Compound & Space group & Functional & Result \\
\hline
Bi₃SbTi₄ & R3 & HSE12s & unit-cell volume (hexagonal axes) 494.3 Å³; number of atoms in the cell 24; volume per atom 20.60 Å³ \\
Ag₂S₃TeY₂ & Cm & PET-OMat-S (machine-learned potential) & conventional cell volume 381.5 Å³; number of atoms in the cell 16; volume per atom 23.85 Å³ \\
A-type O₃Pr₂ & P-3m1 & r2SCAN+D4 & cell volume V (Z = 1) 79.40 Å³; volume per atom 15.88 Å³ \\
BCo₂ & I4/mcm & r²SCAN & cell volume V (Z = 4) 103.1 Å³; volume per atom 8.590 Å³ \\
LaPdPt₂Si₂ & P-3m1 & r²SCAN & volume of the unit cell (Z = 1) 108.5 Å³ \\
CaSn₄Te₅ & R-3m & r²SCAN & volume of the conventional unit cell (hexagonal axes, Z = 3) 980.4 Å³ \\
CsLiNaS₄Ta & I-4 & HSE06 & volume of the unit cell (16 atoms) 449.3 Å³ \\
ZrTiN2 & C2/m & SevenNet-0 (machine-learned potential) & unit cell volume 88.80 Å³; number of formula units Z 2 \\
K2TaCl6 & Fm-3m & PBEsol & unit cell volume (Z = 4) 925.8 Å³ \\
AlAuBaSr & R3m & r2SCAN+rVV10 & unit cell volume (hexagonal axes) 449.0 Å³; number of atoms in the cell 12 \\
calcite-type CCdO₃ & - & r2SCAN, at 300 K with vibrations & unit cell volume (hexagonal axes) 349.2 Å³; number of atoms in the cell 30 \\
defect chalcopyrite Al₂HgS₄ & - & HSEsol & unit-cell volume (Z = 2) 308.7 Å³; volume per atom 22.05 Å³ \\
cubic perovskite CoO₃Sr & - & r²SCAN & unit cell volume 55.00 Å³; number of atoms in the cell 5 \\
AsP₃Sb₄Sc₈ & I4/mmm & r²SCAN & volume of the unit cell 717.7 Å³; number of atoms in the cell 32 \\
PbSe₃Sn₂ & Immm & r²SCAN & volume of the conventional unit cell (Z = 2) 335.6 Å³ \\
Sc6Sb5Se & C2/m & r²SCAN & unit cell volume (Z = 2) 590.4 Å³ \\
P₆Pd₂₀Zn₃ & Fm-3m & r²SCAN & unit cell volume 1712 Å³; number of formula units Z 4 \\
GaInSSe & Pm & r²SCAN & unit cell volume 239.9 Å³; number of formula units Z 2 \\
O₅Sb₂ & Cmmm & TM & cell volume 192.4 Å³; number of atoms in the cell 14; volume per atom 13.74 Å³ \\
CsTe₂Ti & C2/c & PBE0 & cell volume V 690.7 Å³; number of formula units Z 4; volume per atom 43.17 Å³ \\
Ag₂CuRh & P4mm & PET-OMat-S (machine-learned potential) & conventional cell volume (Z = 1) 61.33 Å³ \\
Al₂AsGaIn₂P₄ & Imm2 & r2SCAN+D3(BJ) & unit-cell volume 451.3 Å³; number of formula units Z 2; volume per atom 22.56 Å³ \\
GeNbSe & C2/m & r2SCAN+rVV10 & unit cell volume 220.7 Å³; number of formula units Z 4 \\
ThSnSe3 & P21/m & SCAN & cell volume V 284.0 Å³; number of formula units Z 2; volume per atom 28.40 Å³ \\